Calculated properties

Calculations on tetragonal Rb₃V₂Cl₂F₅ [I4/mmm] with r²SCAN+U yield a net magnetization of 0.00 μB per atom. Calculations on orthorhombic MoAgCu₂ [Pmm2] with r²SCAN+SOC yield an enthalpy of formation of 0.46 eV/atom. Calculations on Li8TaNb7O24 [R3] with HSE yield a calculated energy gap of 5.04 eV. With r²SCAN, we obtain for the AlN(0001)/Cr interface an interface energy E_int of 2.81 J/m². With HSE06+SOC, we obtain for monoclinic Zr₂TiSe₆ [C2/m] a Seebeck coefficient α without doping (third most conductive axis, T = 300 K) of 34 μV K⁻¹, a Seebeck coefficient α without doping (third most conductive axis, T = 600 K) of 254 μV K⁻¹ and a Seebeck coefficient α without doping (third most conductive axis, T = 900 K) of 268 μV K⁻¹. Calculations on stannite-type Cu₂ZnSiTe₄ with PET-OMat-S (machine-learned potential) yield a lowest ω_opt(Γ) (< 0 if imaginary) of 53.06 cm^-1. Calculations on tetragonal CuInGa [P4/nmm] with r²SCAN yield an Im ε_inter at ħω = 3 eV of 6.7 and an Im ε_inter at ħω = 5 eV of 5.0. With LDA, we obtain for the monoclinic In₂S₂Se(001) surface [C2/c] (8.9 Å film) (remark: doubtful: it includes the strain energy of another functional's geometry) a surface energy per unit area of 0.11 J/m². With r²SCAN, we obtain for a He interstitial (Heᵢ) in tetragonal Nb₈Ni₂PdSb₄ [I4̄2m] an Eb of one added He atom of -1.43 eV, an excess volume of the cell with one added He atom over the pristine cell of 4.4 Å³ and a net cell magnetic moment change ΔM for one added He atom of 0.00 μ_B. With r²SCAN+U, we obtain for Cs2CaMnF6 [Fm-3m] an effective density of states in the valence band at 300 K of 1.7e+21 cm^-3, a ΔE to next VB (same spin) of 0.00 eV and an energy spacing ΔE between the α- and β-spin valence-band tops of 2.71 eV. With r²SCAN, we obtain for orthorhombic BaTa₂O₆ [Pbam] a Ba phonon band center of 94 cm^-1, a Ta phonon band center of 182 cm^-1 and an O phonon band center of 438 cm^-1. With r²SCAN+SOC, we obtain for the monoclinic TaMo(010) surface [C2/m] (9.0 Å film) a workfunction of 4.64 eV.